When TiSi (Cmmm) is calculated with GGA-PBE, the volume of the unit cell (Z = 2) is 58.27 Å³.

We ran r2SCAN+rVV10 on Y₂PtP₂S (Pm, #6) and found that its volume of the unit cell (72 atoms) is 1394 Å³.

We ran EAM (force field) on TiCu₂Al (P4mm, #99) (remark: doubtful: it relaxed to a cell whose proportions differ from the given one's by over 8%) and found that its volume of the unit cell is 58.74 Å³ and its number of formula units Z is 1.

When HoCrB₄ (Pbam, #55) is calculated with HSE06 hybrid DFT, the volume of the unit cell is 233.5 Å³ and the number of formula units Z is 4.

When Y₂MnFe₃Ge₄ (C222, #21) is calculated with MACE-MPA-0 (machine-learned potential), the volume of the unit cell is 325.4 Å³ and the number of atoms in the cell is 20.

When Ba₈PdAu₄ (R3̄m, #166) is calculated with r2SCAN meta-GGA, the volume of the unit cell (hexagonal axes, Z = 3) is 1747 Å³.

We ran GGA-PBEsol on Fr2MnCdBrCl5 (Cm) and found that its volume of the unit cell is 601.8 Å³ and its number of atoms in the cell is 20.

We ran PET-OMat-S (machine-learned potential) on ScFeAu₄ (P4/mmm, #123) and found that its volume of the unit cell (Z = 1) is 104.9 Å³.

We ran r2SCAN meta-GGA on CaYAlO4 (P4/nmm) and found that its volume of the unit cell (Z = 2) is 157.8 Å³.

We ran GGA-PBEsol on WNi2Cu (P4/mmm) and found that its volume of the unit cell is 47.65 Å³ and its number of formula units Z is 1.

When RbAuC2 (P4/mmm) is calculated with PET-OMat-S (machine-learned potential), the volume of the unit cell (4 atoms) is 111.4 Å³.

We ran HSE06 hybrid DFT on MnCu₅Ge₂ (Amm2, #38) (remark: not the ground state) and found that its volume of the unit cell is 213.9 Å³ and its number of atoms in the cell is 16.

We ran rev-vdW-DF2 on HfSnS₄ (C2/m, #12) and found that its volume of the unit cell (12 atoms) is 272.8 Å³.

When cubic GeTiO₃ is calculated with GGA-PBEsol, the volume of the unit cell (Z = 1) is 56.57 Å³ and the volume per atom is 11.31 Å³.

We ran PET-OMat-S (machine-learned potential) on In₅AlAs₆ (Pmm2, #25) and found that its volume of the unit cell (Z = 1) is 342.1 Å³ and its volume per atom is 28.51 Å³.

We ran r2SCAN+rVV10 on Tb₃Se₂ (R3̄m, #166) and found that its volume of the unit cell (hexagonal axes) is 395.6 Å³, its number of formula units Z is 3 and its volume per atom is 26.37 Å³.

When Cu₂GaInSe₄ (I4̄, #82) is calculated with GGA-PBEsol, the volume of the unit cell is 365.0 Å³ and the number of formula units Z is 2.

When B2 YRh is calculated with SCAN, the volume of the unit cell is 39.40 Å³ and the number of formula units Z is 1.

We ran r2SCAN+U on BaMnO4 (P212121) and found that its volume of the unit cell is 365.8 Å³ and its number of formula units Z is 4.

When CoRhAl4 (R-3m) is calculated with GGA-PBE, the volume of the unit cell (hexagonal axes, 18 atoms) is 286.9 Å³.

When BiScS₃ (R3c, #161) is calculated with r2SCAN+rVV10, the volume of the unit cell (hexagonal axes, Z = 6) is 710.1 Å³ and the volume per atom is 23.67 Å³.

When SmTlS₂ (R3̄m, #166) is calculated with GGA-PBEsol, the volume of the unit cell (hexagonal axes, 12 atoms) is 311.4 Å³.

We ran r2SCAN meta-GGA on HoNiPb₅ (I4/mcm, #140) and found that its volume of the unit cell (28 atoms) is 733.0 Å³.

We ran r2SCAN meta-GGA on Cs₂LiYI₆ (Fm3̄m, #225) and found that its volume of the unit cell is 1729 Å³, its number of formula units Z is 4 and its volume per atom is 43.22 Å³.